First-principles data

Ba3Ru2P4 in C2/m by r²SCAN → unit cell volume 483.5 Å³, number of atoms in the cell 18
Ta$_{3}$VC$_{2}$N$_{2}$ in P3m1 by GGA-PBEsol → conventional cell volume 83.38 Å³, number of formula units Z 1
triiron carbide in P6$_{3}$22 by r²SCAN → cell volume V (8 atoms) 81.36 Å³
Ta$_{5}$N$_{3}$ in Cm by r²SCAN → unit cell volume 1439 Å³, number of atoms in the cell 112, volume per atom 12.85 Å³
dipotassium magnesium dicarbonate in R$\bar{3}$m by r²SCANh → cell volume (hexagonal axes) 393.4 Å³, number of formula units Z 3, volume per atom 11.92 Å³
Li(N$_{2}$H$_{4}$)(BH$_{4}$) in Cc by r²SCAN+rVV10 → volume of the unit cell 742.1 Å³, number of formula units Z 8
PbSnCO in R3m by rev-vdW-DF2 → cell volume (hexagonal axes, 12 atoms) 230.2 Å³
PbCd$_{3}$S$_{4}$ in Pm by PET-OMat-S+D3(BJ) (machine-learned potential) → unit cell volume 213.9 Å³, number of atoms in the cell 8
Ti$_{2}$SnN in R3m by OFR2 → unit cell volume (hexagonal axes) 169.3 Å³, number of atoms in the cell 12, volume per atom 14.11 Å³
Bi$_{3}$InN$_{4}$ in Pmmm by MACE-MPA-0 (machine-learned potential) → unit cell volume 128.4 Å³, number of atoms in the cell 8, volume per atom 16.06 Å³
Mg3RuRh2Sn3 in P-62m by GGA-PBEsol → unit cell volume 159.0 Å³, number of atoms in the cell 9
CdAgBi in P6$_{3}$mc by GGA-PBEsol → conventional cell volume 148.7 Å³, number of formula units Z 2, volume per atom 24.78 Å³